First-principles data

Crystal, Symmetry, Functional, Result
HoZnAsO, R-3m, DFT-HSE06, conventional cell volume (hexagonal axes) 414.2 Å³; number of formula units Z 6; volume per atom 17.26 Å³
NiFe, R-3m, DFT-PBEsol, conventional cell volume (hexagonal axes) 64.60 Å³; number of formula units Z 3; volume per atom 10.77 Å³
Y8Te3, R-3m, DFT-r2SCAN, volume of the unit cell (hexagonal axes) 1071 Å³; number of atoms in the cell 33; volume per atom 32.45 Å³
Mg2Rh5B2As, P4/mbm, DFT-r2SCAN, unit-cell volume 256.0 Å³; number of atoms in the cell 20; volume per atom 12.80 Å³
TiGeSe, P4/nmm, PET-MAD-S 1.6 (machine-learned potential), cell volume V 102.8 Å³; number of formula units Z 2; volume per atom 17.14 Å³
TiMnSn4, P6222, DFT-r2SCAN, cell volume V 392.8 Å³; number of formula units Z 3
germanium difluoride, Pnma, PET-OMAD-S (machine-learned potential), unit cell volume (Z = 4) 182.2 Å³
MgCdS2, P3m1, DFT (LDA), cell volume 92.84 Å³; number of atoms in the cell 4